Q: What does r2SCAN give for Fe6Al2C in Fm-3m?
A: The unit-cell volume is 414.7 Å³ and the number of atoms in the cell is 36.